Computed values

CaCoRuC₂ (space group I-4m2); r2SCAN meta-GGA; 3d-projected local density of states at the Fermi level per eV per calcium atom 0.18; 3d-projected local density of states at the Fermi level per eV per cobalt atom 0.52; 4d-projected local density of states at the Fermi level per eV per ruthenium atom 0.41; 2p-projected local density of states at the Fermi level per eV per carbon atom 0.26
AcPdSbH (space group P3m1); r2SCAN meta-GGA; 6d-projected local density of states at the Fermi level per eV per actinium atom 0.27; 5f-projected local density of states at the Fermi level per eV per actinium atom 0.068; 4d-projected local density of states at the Fermi level per eV per palladium atom 0.25; 5s-projected local density of states at the Fermi level per eV per antimony atom 0.003; 5p-projected local density of states at the Fermi level per eV per antimony atom 0.26; 1s-projected local density of states at the Fermi level per eV per hydrogen atom 0.074
Ta₈Nb₂Au (space group C2/m); r2SCAN meta-GGA; 5d-projected local density of states at the Fermi level per eV per tantalum atom 0.77; 4d-projected local density of states at the Fermi level per eV per niobium atom 0.68; 5d-projected local density of states at the Fermi level per eV per gold atom 0.11
Ba₂AlBiAs (space group P2₁/m); r2SCAN+rVV10; 5d-projected local density of states at the Fermi level per eV per barium atom 0.43; 3p-projected local density of states at the Fermi level per eV per aluminum atom 0.48; 6s-projected local density of states at the Fermi level per eV per bismuth atom 0.059; 6p-projected local density of states at the Fermi level per eV per bismuth atom 0.19; 4s-projected local density of states at the Fermi level per eV per arsenic atom 0.005; 4p-projected local density of states at the Fermi level per eV per arsenic atom 0.12
Ti6C2O2N (space group C2/m); r2SCAN meta-GGA; 3d-projected local density of states at the Fermi level per eV per titanium atom 0.77; 2p-projected local density of states at the Fermi level per eV per carbon atom 0.069; 2p-projected local density of states at the Fermi level per eV per oxygen atom 0.069; 2p-projected local density of states at the Fermi level per eV per nitrogen atom 0.078
Ti₆RuAl (space group C2/m); r2SCAN meta-GGA; 3d-projected local density of states at the Fermi level per eV per titanium atom 1.00; 4d-projected local density of states at the Fermi level per eV per ruthenium atom 0.22; 3p-projected local density of states at the Fermi level per eV per aluminum atom 0.29
In3Sn (space group I4/mmm); r2SCAN meta-GGA; 5s-projected local density of states at the Fermi level per eV per indium atom 0.14; 5p-projected local density of states at the Fermi level per eV per indium atom 0.26; 5s-projected local density of states at the Fermi level per eV per tin atom 0.076; 5p-projected local density of states at the Fermi level per eV per tin atom 0.46
Na₄MnPu₃Se₈ (space group R-3m); r2SCAN+rVV10; 3d-projected local density of states at the Fermi level per eV per manganese atom 0.022; 6d-projected local density of states at the Fermi level per eV per plutonium atom 0.039; 5f-projected local density of states at the Fermi level per eV per plutonium atom 2.73; 4p-projected local density of states at the Fermi level per eV per selenium atom 0.045
Ni₄PdPt₅ (space group Pmmm); r2SCAN meta-GGA; 3d-projected local density of states at the Fermi level per eV per nickel atom 1.15; 4d-projected local density of states at the Fermi level per eV per palladium atom 0.67; 5d-projected local density of states at the Fermi level per eV per platinum atom 0.56
SrAgGa₃ (space group I-4m2); r2SCAN meta-GGA; 4d-projected local density of states at the Fermi level per eV per strontium atom 0.33; 4d-projected local density of states at the Fermi level per eV per silver atom 0.061; 4s-projected local density of states at the Fermi level per eV per gallium atom 0.033; 4p-projected local density of states at the Fermi level per eV per gallium atom 0.30
CrPd₁₂Sb₃ (space group P4/mmm); r2SCAN meta-GGA; 3d-projected local density of states at the Fermi level per eV per chromium atom 0.95; 4d-projected local density of states at the Fermi level per eV per palladium atom 0.20; 5s-projected local density of states at the Fermi level per eV per antimony atom 0.020; 5p-projected local density of states at the Fermi level per eV per antimony atom 0.27
La₃Ga₄Ge₄ (space group Immm); r2SCAN meta-GGA; 5d-projected local density of states at the Fermi level per eV per lanthanum atom 0.57; 4f-projected local density of states at the Fermi level per eV per lanthanum atom 0.13; 4s-projected local density of states at the Fermi level per eV per gallium atom 0.11; 4p-projected local density of states at the Fermi level per eV per gallium atom 0.21; 4s-projected local density of states at the Fermi level per eV per germanium atom 0.11; 4p-projected local density of states at the Fermi level per eV per germanium atom 0.19